Formula; Space group; Theory; Result
Ca2YCu2Al7; R-3m, No. 166; r2SCAN; "average Ca Bader charge 1.25 e; average Y Bader charge 1.64 e; average Cu Bader charge -1.94 e; average Al Bader charge -0.04 e"
YNiP2; I-4m2; r2SCAN; "average Y Bader charge 1.77 e; average Ni Bader charge -0.16 e; average P Bader charge -0.81 e"